{"formula": "Hf3CN2", "sg": "P-3m1", "xc": "MS2", "unit cell volume [Å³]": 141.3, "number of atoms in the cell": 12}
{"formula": "Th2O2Te3", "sg": "P4mm", "xc": "r²SCAN+rVV10", "unit cell volume (Z = 1) [Å³]": 179.8}
{"formula": "Cs2HgSe2", "sg": "Pbam", "xc": "optB88-vdW", "cell volume (10 atoms) [Å³]": 406.1}
{"formula": "LiBaAs", "sg": "P-6m2", "xc": "PW91", "volume of the conventional unit cell (Z = 1) [Å³]": 81.71, "volume per atom [Å³]": 27.24}
{"formula": "NbSiP", "sg": "P4/nmm", "xc": "MS1", "cell volume V [Å³]": 90.59, "number of atoms in the cell": 6}
{"formula": "Ag3AuS2", "sg": "R-3m", "xc": "r²SCAN+rVV10", "conventional cell volume (hexagonal axes) [Å³]": 412.6, "number of formula units Z": 3}
{"formula": "Hg5Zn3S7Se", "sg": "P3m1", "xc": "Stillinger-Weber (force field)", "conventional cell volume [Å³]": 373.6, "number of formula units Z": 1}
{"formula": "SnSiO4", "sg": "Pmmm", "xc": "HISS", "unit cell volume [Å³]": 117.6, "number of formula units Z": 2, "volume per atom [Å³]": 9.799}
{"formula": "Hf4InPC2", "sg": "P-6m2", "xc": "TM", "cell volume [Å³]": 128.6, "number of atoms in the cell": 8}
{"formula": "V2SnS4Se2", "sg": "P3m1", "xc": "r²SCAN+rVV10", "remark": "doubtful", "cell volume V (Z = 1) [Å³]": 182.6}
{"formula": "Zn3V2O8", "sg": "P-1", "xc": "r²SCAN+rVV10", "cell volume V [Å³]": 156.7, "number of formula units Z": 1, "volume per atom [Å³]": 12.05}
{"formula": "Sc4Au5Zn", "sg": "P4/mmm", "xc": "r2SCAN meta-GGA", "unit cell volume [Å³]": 186.3, "number of formula units Z": 1, "volume per atom [Å³]": 18.63}